Calculated properties

amorphous 48.8In2O3·40SiO2·11.2Ga2O3
functional: r2SCAN with HSE06's shift
remark: a learned potential made the glass
RI at 633 nm: 1.910

amorphous 77Ga2O3·23SnO2
functional: r2SCAN with HSE06's shift
remark: a learned potential made the glass
RI at 633 nm: 1.923

amorphous 65.3In2O3·34.7GeO2
functional: r2SCAN with HSE06's shift
remark: a learned potential made the glass
RI at 633 nm: 2.061

amorphous Si30N32H38 (2.031 g/cc)
functional: r2SCAN with HSE06's shift
remark: a learned potential made the glass; this method failed a lab check: refractive index
RI at 633 nm: 1.831